DFT results

At the r²SCAN level, B2 K1 Ru2 (I4/mmm, #139) shows a conventional cell volume of 182.9 Å³ and a number of formula units Z of 2.
At the LDA level, ZrMoPI (Pmm2) shows a conventional cell volume (Z = 1) of 82.37 Å³ and a volume per atom of 20.59 Å³.
At the GGA-PBE level, Ru3 Si1 (Fm-3m, #225) shows a conventional cell volume of 218.6 Å³ and a number of formula units Z of 4.
According to r²SCAN, Mo1 O18 Zr17 (P-62m, #189) has a conventional cell volume of 924.5 Å³, a number of formula units Z of 2 and a volume per atom of 12.84 Å³.